Computed values

Task: estimate the PET-OMat-S (machine-learned potential) result for tetragonal AlLi (P4/mmm).
Answer: volume of the conventional unit cell 30.88 Å³ and number of formula units Z 1

Q: What does SCAN+rVV10 give for rhombohedral Se₃Sn₂ (R3̄m)?
A: The volume of the conventional unit cell (hexagonal axes, Z = 3) is 393.2 Å³ and the volume per atom is 26.21 Å³.

Task: estimate the SevenNet-0+D3(BJ) (machine-learned potential) result for Al2CO (P-6m2).
Answer: volume of the conventional unit cell (Z = 1) 41.70 Å³

Task: estimate the r²SCAN+rVV10 result for tetragonal AsLa₂ (I4/mmm).
Answer: volume of the conventional unit cell 342.2 Å³ and number of atoms in the cell 12

Task: estimate the r²SCAN+rVV10 result for Bi2ScS4Br (P21/m).
Answer: volume of the conventional unit cell 834.6 Å³ and number of formula units Z 4

Task: estimate the DFT-r2SCAN result for trigonal Sr₂(SO₄)₂·H₂O (P3₁21).
Answer: volume of the conventional unit cell (Z = 3) 591.3 Å³

Task: estimate the DFT-r2SCAN result for rhombohedral Hg₇Se₅Te₂ (R3m).
Answer: volume of the conventional unit cell (hexagonal axes, 42 atoms) 1311 Å³

Q: What does r²SCAN+D3(BJ) give for monoclinic S₃ScY (C2/m)?
A: The volume of the conventional unit cell (20 atoms) is 463.6 Å³.

Task: estimate the DFT-r2SCAN result for tetragonal AlMg₅Sn₄ (P4/mmm).
Answer: volume of the conventional unit cell 225.4 Å³, number of atoms in the cell 10 and volume per atom 22.54 Å³

Task: estimate the EAM (force field) result for rhombohedral NiPd (R3̄m).
Answer: volume of the conventional unit cell (hexagonal axes, 12 atoms) 158.0 Å³ and volume per atom 13.16 Å³

Q: What does DFT-PBEsol give for monoclinic Cu₂HgSeSiTe₃ (Cm)?
A: The volume of the conventional unit cell (Z = 2) is 415.9 Å³ and the volume per atom is 26.00 Å³.

Task: estimate the vdW-DF3-opt2 result for hexagonal As₂In₂Sr (P6₃/mmc).
Answer: volume of the conventional unit cell 284.7 Å³ and number of formula units Z 2

Task: estimate the PET-OMat-S (machine-learned potential) result for tetragonal GeIn₄S₃ (I4/mmm).
Answer: volume of the conventional unit cell 365.4 Å³, number of atoms in the cell 16 and volume per atom 22.84 Å³

Task: estimate the DFT (LDA) result for trigonal Cd₂SeTe (P3m1).
Answer: volume of the conventional unit cell 118.9 Å³ and number of formula units Z 1

Q: What does DFT-r2SCAN give for orthorhombic NiPd₅Zn₆ (Cmmm)?
A: The volume of the conventional unit cell is 325.4 Å³, the number of formula units Z is 2 and the volume per atom is 13.56 Å³.

Q: What does DFT-r2SCAN give for rhombohedral As₃BCs₄O₁₂Sr₄ (R3)?
A: The volume of the conventional unit cell (hexagonal axes, 72 atoms) is 1578 Å³.